Calculated properties

C6H8BaO10S2 [P-1] by r2SCAN+rVV10 -> electron mass (at 13° from c) 15 m_e, electron mass (at 14° from the normal to the bc plane) 23 m_e
MgCdTe2 [Amm2] by r2SCAN+rVV10 -> electron mass (along a) 0.16 m_e, electron mass (along b) 0.20 m_e, electron mass (along c) 0.24 m_e
Rb2Cr2NpS6 [C2/m] by DFT (r2SCAN) -> electron mass (along a) 0.99 m_e, electron mass (along b) 1.1 m_e
NaBaIrF6 [P312] by DFT (r2SCAN) -> electron mass (in the ab plane) 7.3 m_e, electron mass (along c) 6.0 m_e
La2NiRuO6 [R-3] by r2SCAN+U -> electron mass (in the ab plane) 2.1 m_e, electron mass (along c) 1.8 m_e
Ca5(PO4)3Br [P6_3/m] by DFT (r2SCAN) -> electron mass (in the ab plane) 0.55 m_e, electron mass (along c) 0.47 m_e
TcAlGe [I4mm] by DFT (r2SCAN) -> electron mass (in the ab plane) 0.59 m_e, electron mass (along c) 0.35 m_e
C24H40FeN2O4 [P-1] by r2SCAN+rVV10 -> electron mass (along [110]) 14 m_e
Tl2MnSnCl6 [R-3] by r2SCAN+U+rVV10 -> electron mass (in the ab plane) 0.94 m_e, electron mass (along c) 0.56 m_e
Ca3TaAs3O [Pnma] by DFT (r2SCAN) -> electron mass (along b) 0.63 m_e, electron mass (along a) 0.79 m_e, electron mass (along c) 1.1 m_e
Y2Br2F [C2/m] by r2SCAN+rVV10 -> electron mass (along b) 1.0 m_e, electron mass (along c) 1.4 m_e, electron mass (normal to the bc plane) 12 m_e
lanthanum tungsten nitride (LaWN3) [R3m] by DFT (r2SCAN) -> electron mass (in the ab plane) 0.54 m_e, electron mass (along c) 0.63 m_e